DFT results

Q: What does DFT (PBEsol) give for Ba4AsCl5 in Immm?
A: The lowest optical phonon at the zone centre (negative if imaginary) is 41.59 cm⁻¹, the mean electronic relative permittivity is 3.958 and the long-wavelength refractive index (mean over directions) is 1.990.

Task: estimate the DFT (PBEsol) result for FrGaS2 in C2/c.
Answer: lowest optical phonon at the zone centre (negative if imaginary) 26.75 cm⁻¹, mean electronic relative permittivity 4.054 and long-wavelength refractive index (mean over directions) 2.014

Q: What does SevenNet-0 (machine-learned potential) give for ZnIn2SeS3 in Cm?
A: The lowest optical phonon at the zone centre (negative if imaginary) is 65.44 cm⁻¹.

Task: estimate the DFT (PBEsol) result for NbPtZn in P-6m2.
Answer: lowest optical phonon at the zone centre (negative if imaginary) 88.47 cm⁻¹, resistivity from phonons at 300 K (in the basal plane) 24.90 μΩ cm, resistivity from phonons at 300 K (along c) 8.857 μΩ cm, electron-phonon coupling constant λ 0.353 and electrons' mean free path at 300 K 7.640 nm

Task: estimate the DFT (PBEsol) result for BaRhCoP2 in I-4m2 (on the lattice of BaRhCoAs2).
Answer: lowest optical phonon at the zone centre (negative if imaginary) 70.64 cm⁻¹

Q: What does MACE-MPA-0 (machine-learned potential) give for Li2BaCaAs2 in P-3m1?
A: The lowest optical phonon at the zone centre (negative if imaginary) is 72.88 cm⁻¹.

Q: What does DFT (r2SCAN) give for SrCaZrPbO6 in R3 (+1.6% uniaxial strain along [1-100])?
A: The lowest optical phonon at the zone centre (negative if imaginary) is 101.7 cm⁻¹, the mean electronic relative permittivity is 4.572 and the long-wavelength refractive index (mean over directions) is 2.138.

Q: What does r2SCAN+D3(BJ) give for ZrMo3S5Te3 in P3m1?
A: The lowest optical phonon at the zone centre (negative if imaginary) is 17.31 cm⁻¹.

Task: estimate the r2SCAN+D3(BJ)-ATM result for Rh2O3(II)-type indium(III) oxide (+4.5% biaxial strain in the (001) plane).
Answer: lowest optical phonon at the zone centre (negative if imaginary) 95.32 cm⁻¹

Task: estimate the DFT (r2SCAN) result for CuAu2Zn3 in P4/mmm.
Answer: lowest optical phonon at the zone centre (negative if imaginary) 53.58 cm⁻¹

Task: estimate the DFT (r2SCAN) result for silver aluminum oxide in Pna21 (-3.6% biaxial strain in the (001) plane, other dimensions held).
Answer: lowest optical phonon at the zone centre (negative if imaginary) 54.00 cm⁻¹, mean electronic relative permittivity 3.933 and long-wavelength refractive index (mean over directions) 1.983

Task: estimate the PBEsol0 result for BaMgPO4F in C2/c.
Answer: lowest optical phonon at the zone centre (negative if imaginary) 39.30 cm⁻¹

Task: estimate the DFT (r2SCAN) result for half-Heusler TiRhBi.
Answer: lowest optical phonon at the zone centre (negative if imaginary) 179.1 cm⁻¹, mean lattice thermal conductivity at 300 K 12.62 W/(m K) and mean lattice thermal conductivity at 300 K with a single isotope of each element 12.78 W/(m K)

Task: estimate the PET-OMat-S (machine-learned potential) result for CoAl4 in R-3m.
Answer: lowest optical phonon at the zone centre (negative if imaginary) 77.13 cm⁻¹

Task: estimate the MACE-MPA-0 (machine-learned potential) result for Al4TiO8 in C2/m.
Answer: lowest optical phonon at the zone centre (negative if imaginary) 70.16 cm⁻¹

Q: What does DFT (r2SCAN) give for LiTlZrF6 in P312 (+1.5% biaxial strain in the (0001) plane)?
A: The lowest optical phonon at the zone centre (negative if imaginary) is 48.67 cm⁻¹, the mean electronic relative permittivity is 2.283, the long-wavelength refractive index (mean over directions) is 1.511 and the birefringence (extraordinary less ordinary index) is 0.018.

Task: estimate the PET-OMat-S (machine-learned potential) result for SrLa2Au in P4mm.
Answer: lowest optical phonon at the zone centre (negative if imaginary) 51.76 cm⁻¹

Task: estimate the DFT (r2SCAN) result for L12 VPd3 (+2.25% uniaxial strain along [111], other dimensions held) (remark: not the ground state).
Answer: lowest optical phonon at the zone centre (negative if imaginary) 119.6 cm⁻¹

Q: What does DFT (PBEsol) give for SrAlO3 in Pm-3m (+4.5% shear strain between [110] and [001])?
A: The lowest optical phonon at the zone centre (negative if imaginary) is 176.1 cm⁻¹.

Task: estimate the DFT (r2SCAN) result for ordered Rb1.5K0.5S in P-4m2.
Answer: lowest optical phonon at the zone centre (negative if imaginary) 54.61 cm⁻¹, mean lattice thermal conductivity at 300 K 1.727 W/(m K), lattice thermal conductivity across the c axis at 300 K 1.774 W/(m K), lattice thermal conductivity along the c axis at 300 K 1.634 W/(m K) and mean lattice thermal conductivity at 300 K with a single isotope of each element 1.731 W/(m K)

Q: What does DFT (PBEsol) give for In2CS in I-42d?
A: The lowest optical phonon at the zone centre (negative if imaginary) is 70.31 cm⁻¹.

Q: What does DFT (r2SCAN) give for Mg3Hf2TiIr3Al3 in Imm2 (-0.75% biaxial strain in the (001) plane)?
A: The lowest optical phonon at the zone centre (negative if imaginary) is 87.37 cm⁻¹, the mean electronic relative permittivity is 17.25 and the long-wavelength refractive index (mean over directions) is 4.153.

Q: What does DFT (PBEsol) give for Ta3In in Pm-3n?
A: The lowest optical phonon at the zone centre (negative if imaginary) is 64.41 cm⁻¹.

Q: What does PET-MAD-S 1.6 (machine-learned potential) give for MoNi in Pmma (+2.25% shear strain between [001] and [100])?
A: The lowest optical phonon at the zone centre (negative if imaginary) is 87.32 cm⁻¹.

Q: What does DFT (PBEsol) give for MnCo2Pd in P4mm (at 3 GPa)?
A: The lowest optical phonon at the zone centre (negative if imaginary) is 125.9 cm⁻¹.

Q: What does DFT (PBEsol) give for AgHg2TlTe4 in I-42m?
A: The lowest optical phonon at the zone centre (negative if imaginary) is 23.82 cm⁻¹, the mean lattice thermal conductivity at 300 K is 1.563 W/(m K), the lattice thermal conductivity across the c axis at 300 K is 1.590 W/(m K), the lattice thermal conductivity along the c axis at 300 K is 1.507 W/(m K) and the mean lattice thermal conductivity at 300 K with a single isotope of each element is 1.567 W/(m K).

Q: What does MACE-MPA-0 (machine-learned potential) give for Hf2AlSi2 in Immm?
A: The lowest optical phonon at the zone centre (negative if imaginary) is 69.28 cm⁻¹.

Q: What does SevenNet-l3i5 (machine-learned potential) give for ZrNi2Si2 in I4/mmm?
A: The lowest optical phonon at the zone centre (negative if imaginary) is 132.5 cm⁻¹.

Q: What does DFT (r2SCAN) give for Sc3In3Ga2N8 in P2/m (-2.4% biaxial strain in the (010) plane)?
A: The lowest optical phonon at the zone centre (negative if imaginary) is 94.63 cm⁻¹, the mean electronic relative permittivity is 8.247 and the long-wavelength refractive index (mean over directions) is 2.872.

Task: estimate the HSE12s+SOC result for PdPbF6 in R-3 (-2% biaxial strain in the (0001) plane) (remark: doubtful: it relaxed to a cell whose proportions differ from the given one's by over 8%).
Answer: lowest optical phonon at the zone centre (negative if imaginary) 49.35 cm⁻¹

Q: What does HSE12 give for δ-AuSn in P63/mmc (-0.5% uniaxial strain along [0001])?
A: The lowest optical phonon at the zone centre (negative if imaginary) is 52.39 cm⁻¹.

Task: estimate the HISS result for TaNiSi in F-43m (-1% biaxial strain in the (001) plane).
Answer: lowest optical phonon at the zone centre (negative if imaginary) 246.4 cm⁻¹